compound	symmetry	system	theory	remark	formation energy [eV per atom]
FeRh2Pt3	#156	-	optB88-vdW	doubtful: it includes the strain energy of another functional's geometry	-0.01
LaY2Mg3	P4/mmm	-	r2SCAN	-	-0.11
ScSiIO6	#149	-	MS-B86bl	-	-1.50
Mn2As3	#12	-	r2SCAN	-	-0.29
Ba2ScTaO6	#12	-	vdW-DF-cx	doubtful: it includes the strain energy of another functional's geometry	-3.63
Sr4Pd2Au	#166	R-3m ordering, 50% unlike pairs	PET-OMat-S (machine-learned potential)	-	-0.56
CaPdAg	#74	-	r2SCAN	doubtful: it includes the strain energy of another functional's geometry	-0.50
ZrNbMoS5	#1	-	r2SCAN+rVV10	-	-1.38
Sc7Rh2Se2	Imm2	-	r2SCAN	-	-1.09
Sr2LaRu3O9	#164	-	HSE06	-	-1.96
YbP	Fm-3m	-	vdW-DF-cx	-	-1.28
Ti3SCl7	#143	-	r2SCAN+U+rVV10	-	-1.82
La4Rh2Ir	#43	-	r2SCAN	-	-0.71
CaAg3F12	#167	-	r2SCAN	-	-1.60
MgCo2Si	#225	-	LDA	-	-0.41
Li2SrSiO4	#121	-	MACE-MPA-0 (machine-learned potential)	-	-2.80
LiSr2NS	P4/mmm	-	PBEsol	-	-1.19
ZrP2O6F2	#164	-	rVV10	-	-2.81
Lu2Sc2SiBiTe2	#65	-	r2SCAN	-	-1.10
ordered CuIn0.5Ga1.5	#115	-	r2SCAN	-	-0.06
La2PdZn4Ga3	#115	-	r2SCAN	-	-0.59
Zn3BiI3	Pm	-	LDA	-	-0.47
Ga2TeS2	I41md	-	r2SCAN	-	-0.71
ordered Al0.5In1.5S3	#8	-	r2SCAN	-	-0.85
TiNbW2Al12	#47	-	HSE06	-	-0.33
InSnSb	#216	-	HSE06	-	0.24
TlNi3S3	#176	-	r2SCAN	-	-0.44
ordered AlTe0.5S2.5	#1	-	r2SCAN+rVV10	-	-0.70
CaPt2In	#194	-	r2SCAN	-	-0.82
KMgTlF4	#107	-	mBEEF	-	-3.05
Y3CP	#63	-	r2SCAN	-	-0.94
RhSbS	#61	-	r2SCAN	-	-0.67